DFT results

r2SCAN meta-GGA predicts that Hf4RuCu [F-43m] has a unit cell volume of 1821 Å³, a number of atoms in the cell of 96 and a volume per atom of 18.97 Å³.
HSE06 hybrid DFT predicts that Sr3LaPd4As4 [C2/m] has a cell volume V (Z = 2) of 559.4 Å³.
rigid-ion Morse (force field) predicts that CaSnGe3O9 [#5] has a unit cell volume (28 atoms) of 381.9 Å³.
r2SCAN meta-GGA predicts that LaAu3In3Sn [#25] has a volume of the conventional unit cell (Z = 1) of 192.1 Å³.